First-principles data

SOGGA run on L10 CoPt (P4/mmm) finished: cell volume = 25.54 Å³, number of atoms in the cell = 2
optB88-vdW run on TaNiCu4 (F-43m) finished: cell volume (Z = 4) = 304.4 Å³
rSCAN run on beta-Ti finished: cell volume (2 atoms) = 34.31 Å³
DFT (PBE) run on InSc2N3 (P-3m1) finished: cell volume (Z = 1) = 71.86 Å³
DFT (PBEsol) run on argutite (GeO2) finished: cell volume (6 atoms) = 56.91 Å³
hybrid DFT (HSE06) run on Pb3CdTe4 (Pmmm) finished: cell volume = 263.5 Å³, number of formula units Z = 1, volume per atom = 32.94 Å³
DFT (r2SCAN) run on Y2Te4O11 (C2/c) finished: cell volume = 989.4 Å³, number of formula units Z = 4, volume per atom = 14.55 Å³
MACE-MPA-0 (machine-learned potential) run on FeSi-type RuSi (P213) finished: cell volume = 105.3 Å³, number of formula units Z = 4
PET-OMat-S (machine-learned potential) run on In2B2AsSb3 (Pmm2) (remark: doubtful: it relaxed to a cell whose proportions differ from the given one's by over 8%) finished: cell volume (8 atoms) = 199.1 Å³, volume per atom = 24.88 Å³
optB88-vdW run on HfZrO4 (C2/m) finished: cell volume = 344.8 Å³, number of atoms in the cell = 24
DFT (r2SCAN) run on Au5Si2Bi2 (P-1) finished: cell volume = 195.4 Å³, number of atoms in the cell = 9
DFT (PBEsol) run on rhombohedral LaAlO3 (R-3c) finished: cell volume (hexagonal axes, Z = 6) = 323.7 Å³, volume per atom = 10.79 Å³
PET-OMAD-S (machine-learned potential) run on Ba (Im-3m) finished: cell volume (2 atoms) = 116.6 Å³
DFT (r2SCAN) run on Ti4CoAg (P4/mmm) finished: cell volume = 94.60 Å³, number of atoms in the cell = 6, volume per atom = 15.77 Å³
mBEEF run on Cr2FeGa (F-43m) (remark: doubtful) finished: cell volume (Z = 4) = 201.7 Å³, volume per atom = 12.61 Å³
hybrid DFT (HSE06) run on Pt2PbGa2 (P63/mmc) finished: cell volume = 193.3 Å³, number of atoms in the cell = 10